First-principles data

1. IrSbS (Pbca), Sb vacancy, in the growth that favours it most: r2SCAN with HSE06 band edges (remark: further charges may be stable) formation energy with Fermi level at valence band top (charge 0) 3.72 eV, formation energy with Fermi level at valence band top (charge -1) 4.83 eV, formation energy with Fermi level at valence band top (charge -2) 6.35 eV
2. In5Y4 (P63/mcm): r²SCAN plasma frequency 2.66 eV, rms Fermi velocity 3.21 ×10⁵ m/s, resistivity times mean free path 25.9 ×10⁻¹⁶ Ω m², lowest plasma frequency 2.24 eV, highest plasma frequency 3.35 eV, resistivity times mean free path along best axis 18.1 ×10⁻¹⁶ Ω m²
3. Sr3ZrF10 (Cmcm): r²SCAN (remark: has imaginary modes; without LO-TO splitting) highest zone-center phonon frequency 588 cm-1
4. hexagonal NiSrO3 (P63/mmc), +3% uniaxial strain along [1-100], other dimensions held: PET-OMat-S+D3(BJ) (machine-learned potential) energy relative to the unstrained cell 5.766 meV/atom, uniaxial stress, positive in tension 4.966 GPa
5. InCo2Sc2 (Cmmm): r²SCAN magnetisation 0.24 T, spin polarisation at Fermi level 3 %
6. AuCaSb (P63mc), +1.2% uniaxial strain along [1-100]: HSE computed band gap 0.00 eV
7. P-4m2 InGaP2(001) [zincblende (100)] on F-43m ZnS(110): r2SCAN+rVV10 work of separation 0.565 J/m², shortest distance across 2.26 Å, interface dipole -0.628 eV
8. N2H8MnSO4F3 (P21/c): r2SCAN+U+rVV10 distance to the next valence band of its spin 0.20 eV
9. Al8CuY2 (P4/mmm): r²SCAN colour CIELAB (L*) 81, colour CIELAB (a*) -1, colour CIELAB (b*) -4, colour CIELAB (C*) 4
10. KLi2Cu3As2 (R-3m): r²SCAN volume 19.8 Å³/atom
11. PrB6 (Pm-3m): revPBE+D3 lattice constant a 4.108 Å; vs measured: a = 4.13 Å (cubic, X-ray diffraction)
12. Co6MgAs2P2 (Amm2): HSE sizes of the largest moments within atomic spheres (Co) 1.48 μB, sizes of the largest moments within atomic spheres (P) 0.10 μB
13. AgPtLa2 (P21/m): r²SCAN bulk modulus 66 GPa
14. Ga2CuAgO4 (P-6m2), Cu vacancy defect: r2SCAN with HSE06 band edges unpaired electrons (charge 0) 1, unpaired electrons (charge -1) 0.00
15. CdOI2 (P-1), no spin: r2SCAN+rVV10 density 5.19 g/cm³, cohesive energy 2.41 eV/atom
16. Ga2Ir2Co2FeTi (P-4m2): r²SCAN nearest neighbours (Co–Ga) 2.54 Å, nearest neighbours (Fe–Co) 2.54 Å, nearest neighbours (Fe–Ir) 2.57 Å, nearest neighbours (Ir–Ga) 2.57 Å, nearest neighbours (Ti–Ir) 2.58 Å